DFT results

compound	space group	theory	small-sphere absorption in water over the 400–700 nm range [μm²/μm³]	small-sphere absorption in water over the 700–1350 nm range [μm²/μm³]
Ag1 Al3 Zn3	P6₃/m, #176	DFT (r2SCAN)	4.3	1.1
Ag8 Al4 Zn1	C2/m, #12	DFT (r2SCAN)	15	3.2
Te1 Zr3	P4/mmm, #123	DFT (r2SCAN)	15	4.7
Ge1 Mn1 Rh1	P6₃/mmc, #194	DFT (r2SCAN)	17	8.1